* Sr₃Cr₂O₈ [R3̄m], +1.5% uniaxial strain along [0001]: PBEsol (remark: doubtful: differences from other cells or methods may come from unequal k-meshes, smearings or other settings) largest local magnetic moment (spin contribution) 0.721 Bohr magnetons
* AlSb (100) deposited on CaPtO₃ (011): r2SCAN+rVV10 with HSE06 band edges valence band offset ΔE_v (positive if lower in CaPtO₃) 1.48 eV, conduction band offset ΔE_c (positive if lower in CaPtO₃) -0.0775 eV
* CrB-type HfAl [Cmcm], partner: sapphire(0001), face: (0 0 1): r2SCAN+rVV10 interfacial adhesion work W_adh with α-alumina (0001) (DFT, r²SCAN+rVV10) 1.60 J m-2, wetting ratio on sapphire(0001) (r2SCAN+rVV10) 0.38, excess energy of the interface with α-alumina(0001) at the r²SCAN+rVV10 level 2.64 J m-2
* CaBi₃O₆ [R3̄]: r2SCAN with spin–orbit coupling (remark: The undoped crystal's own electrons and holes change the coefficient by 10 μV/K or more up to 10²¹ per cm³ at 300 K, up to 10²¹ at 600 K and up to 10²¹ at 900 K, and the second set's often at heavier doping and lower temperature too. Those values hang on the overlap, and on giving electrons and holes the same relaxation time. r2SCAN can close a real gap. HSE06 gives these bands no gap) n_i(300 K) 2e+21 cm⁻³, n_i(600 K) 2e+21 cm⁻³, n_i(900 K) 2.1e+21 cm⁻³